Formula, Space group, System, Functional, Remark, Result
Fm-3m Rh(100) on I23 Bi12GeO20(100), -, -, r²SCAN+rVV10 with HSE06 band edges, this method failed a lab check: a barrier's change between two metals on one substrate, hole barrier 2.29 eV
orthorhombic Na2LuMoO4(PO4), Ibca, Zr(Lu) center, r²SCAN with HSE06 band edges, further charges may be stable, unpaired electrons (charge +1) 0.00; unpaired electrons (charge 0) 1
tetragonal Cs2PoI4, I4/mmm, -, r²SCAN+rVV10, -, formation energy -1.12 eV/atom
HfMnPt6, P4/mmm, -, r2SCAN meta-GGA, -, permittivity at 633 nm (ε1) 11; permittivity at 633 nm (ε2) 31
rhombohedral Ca3Sc4O9, R-3, -, HSE06 hybrid DFT, -, lowest optical phonon at the zone centre (negative if imaginary) -218.6 cm⁻¹
AuNbS3, Cmcm, -, r2SCAN meta-GGA, -, nearest neighbours (Au–S) 2.36 Å; nearest neighbours (Nb–S) 2.52 Å
P63/mmc RhTe(10-10) on Cm ScAl3N4(010) [wurtzite (11-20)], -, -, r²SCAN+rVV10, -, shortest distance across 2.13 Å; interface dipole 1.13 eV
Ca8Zn6CdSn, Cmmm, -, r2SCAN meta-GGA, -, density of states within about 0.4 eV of the Fermi level 0.542 states/eV per atom
As18Se82 glass, -, -, r²SCAN+rVV10, a learned potential made the glass, harmonic heat capacity (100 K) 0.229 J/(g K); harmonic heat capacity (150 K) 0.268 J/(g K); harmonic heat capacity (200 K) 0.288 J/(g K); harmonic heat capacity (250 K) 0.298 J/(g K); harmonic heat capacity (300 K) 0.304 J/(g K); harmonic heat capacity (400 K) 0.310 J/(g K)
1T-SnSeS, -, F(S) center, r²SCAN+rVV10 with HSE06 band edges, further charges may be stable, unpaired electrons (charge +1) 0.00; unpaired electrons (charge 0) 1
monoclinic Mn2O3, C2/c, -, r²SCAN+U, -, nearest neighbours (Mn–O) 1.88 Å
orthorhombic NiRh3Zn2, Cmmm, -, r2SCAN meta-GGA, -, mean Bader basin volume (Ni) 10.3 Å³; mean Bader basin volume (Rh) 15.7 Å³; mean Bader basin volume (Zn) 10.4 Å³
amorphous Lu0.8Hf0.2O1.6/Ge gate stack, -, -, r²SCAN with hybrid band edges, a learned potential made the glass; this method failed its lab check, electron barrier 2.73 eV; hole barrier 2.466 eV
O0.5556Na0.2222Si0.2222 glass, -, "Fe(Si) center, avg. over sites", HSE06 hybrid DFT, this method missed its lab check; a learned potential made the glass; HSE06 spreads holes too much in silica, vertical level above valence band (charge -2 to -1) 2.78 eV; vertical level below conduction band (charge -2 to -1) 2.44 eV
V2MnSi, Ama2, -, r2SCAN meta-GGA, "metallic, and in good metals electrons carry most of the heat", bulk over shear modulus 1.11; longitudinal sound speed 7.22 km/s; transverse sound speed 4.62 km/s; mean sound speed 5.08 km/s; Debye temperature 659 K; minimum lattice thermal conductivity 1.7 W/(m K)
orthorhombic Cr2NbO6, Pbcn, -, r²SCAN+U, the magnetic order is undecided, largest atomic moment 2.28 μB; lead of parallel spins over the best other order 0.0 meV per magnetic atom
cubic Co7Ge, Fm-3m, -, HSE06 hybrid DFT, -, density of states within about 0.2 eV of the Fermi level 0.306 states/eV per atom; spin polarisation near the Fermi level -13.34 %; largest spin moment on one atom 1.808 μB
tetragonal Cu5ZnAl2, P4/mmm, -, r2SCAN meta-GGA, -, colour CIELAB (L*) 69; colour CIELAB (a*) 13; colour CIELAB (b*) -13; colour CIELAB (C*) 18
rhombohedral Zn6S5Te, R3, "P(S) center (site 3 of 3), substitution level 1/20", r2SCAN meta-GGA, -, substitution energy 2.41 eV
beta-YF3, -, -, a fit to the RPA's screening (on r²SCAN's bands), -, inverse range of the screening 1.50 Å⁻¹
rhombohedral PdSi64, R-3m, -, r2SCAN meta-GGA, -, mean electron effective mass 0.33 m_e
triclinic Sr4Ru4O11, P1, -, r2SCAN meta-GGA, -, plasma frequency 1.92 eV; rms Fermi velocity 3.20 ×10⁵ m/s; resistivity times mean free path 46.1 ×10⁻¹⁶ Ω m²; lowest plasma frequency 1.02 eV; highest plasma frequency 2.31 eV; resistivity times mean free path along best axis 34.9 ×10⁻¹⁶ Ω m²
monoclinic Li3(TeO3)(OH), P2_1/m, holes, r²SCAN + spin-orbit coupling, -, Seebeck coefficient at 900 K (doping 1e+18 per cm³) 785 μV/K; Seebeck coefficient at 900 K (doping 1e+19 per cm³) 587 μV/K; Seebeck coefficient at 900 K (doping 1e+20 per cm³) 389 μV/K; Seebeck coefficient at 900 K (doping 1e+21 per cm³) 195 μV/K
C30H25BBr3N6Tl, R3, -, r²SCAN+rVV10, -, "electrons per atom (filled shells, Tl 6s) 1.9; band centre from the valence band top (filled shells, Tl 6s) -3.07 eV; electrons per atom (filled shells, Tl 6p) 0.7; band centre from the valence band top (filled shells, Tl 6p) -2.06 eV; electrons per atom (filled shells, B 2p) 1.8; band centre from the valence band top (filled shells, B 2p) -4.78 eV"